Ba5RaAs3I3 (Cm) by r2SCAN+SOC (remark: doubtful: it includes the strain energy of another functional's geometry) -> energy of mixing from Ra2AsI and Ba2AsI in the R-3m structure 1.523 meV/atom